Cs2Hg2S3 (Amm2) / r2SCAN meta-GGA / calculated electronic band gap: 2.4 eV
Rb2Mg2BiAs (Imma) / HSE06 hybrid DFT / calculated electronic band gap: 1.2 eV
TmMo2SbO9 (C2/c) / HSE06 hybrid DFT (remark: 4f levels left out) / calculated electronic band gap: 4.2 eV
NaAcTe2 (R-3m), (11-20) slab, 7.1 Å film / N12-SX / calculated electronic band gap: 1.8 eV
YAuRu2O6 (Cmcm) / r2SCAN meta-GGA / calculated electronic band gap: 0.0 eV
Cs3KAu2H6 (P-3m1) / HSE06 hybrid DFT / calculated electronic band gap: 2.8 eV
Ag2Br2Cl (C2/c) / HSE06 hybrid DFT / calculated electronic band gap: 0.0 eV
EuBi2O6 (P-31m) / HSE06 hybrid DFT / calculated electronic band gap: 0.0 eV
ZrAuZn (I4mm) / r2SCAN meta-GGA / calculated electronic band gap: 0.0 eV
InLaS2 (R-3m) / DFT (PBEsol) / calculated electronic band gap: 0.0 eV
NaCaClBr2 (Cmcm) / evGW@r2SCAN / calculated electronic band gap: 7.7 eV
C3H9ClSi (P21/m) / M08-SO / calculated electronic band gap: 9.1 eV
WTiSe3Te (P3m1) / r2SCAN+D3(BJ) / calculated electronic band gap: 0.0 eV
Cu2Sn3 (P63/mmc), (0001) slab, 12.6 Å film / r2SCAN meta-GGA / calculated electronic band gap: 0.0 eV
InAl4Sb3As2 (R3m) / r2SCAN meta-GGA / calculated electronic band gap: 0.8 eV
EuB2Se4 (I422) / HSE06 hybrid DFT / calculated electronic band gap: 1.9 eV
C12H10ClFN2O2 (P-1) / HSE06 hybrid DFT / calculated electronic band gap: 3.8 eV
ordered Sn0.5Ge0.5Se2 (P4122) / HSE06 hybrid DFT / calculated electronic band gap: 0.6 eV
ordered Si2.5Ge1.5C (Cm) / DFT-LDA / calculated electronic band gap: 0.0 eV
Gd(CN2)Cl (P21/m) / HSE06 hybrid DFT / calculated electronic band gap: 4.6 eV
Ag3SbF8 (C222) / HSE06 hybrid DFT / calculated electronic band gap: 3.0 eV
Ba2SrAu6 (P6/mmm) / HSE06 hybrid DFT / calculated electronic band gap: 0.0 eV
PbCuAs2O7 (P21/c) / HSE06 hybrid DFT / calculated electronic band gap: 3.9 eV
CuMnP2O7 (C2) / HSE06 hybrid DFT / calculated electronic band gap: 2.2 eV